Computed values

[r2SCAN meta-GGA] TiV₅Au₂ in P-4m2: conventional cell volume = 119.0 Å³, number of atoms in the cell = 8
[r2SCAN meta-GGA] SmPtSn in P-62m: conventional cell volume = 201.4 Å³, number of atoms in the cell = 9
[r2SCAN meta-GGA] monoclinic AlNbO₄: conventional cell volume (24 atoms) = 281.8 Å³, volume per atom = 11.74 Å³
[HSE06 hybrid DFT] SnHg₃S₄ in P-43m: conventional cell volume (Z = 1) = 222.5 Å³
[r2SCAN meta-GGA] Mg2Cd2S3Te in R3m: conventional cell volume (hexagonal axes) = 637.1 Å³, number of formula units Z = 3
[HSEsol] BaAg₂ZnSi in Imm2: conventional cell volume = 221.0 Å³, number of formula units Z = 2, volume per atom = 22.10 Å³
[DFT (PBE)] Ti6BiSb in F4132: conventional cell volume (64 atoms) = 1173 Å³
[HSE06 hybrid DFT] LaBiO₂Se in I4₁/amd: conventional cell volume = 772.4 Å³, number of formula units Z = 8, volume per atom = 19.31 Å³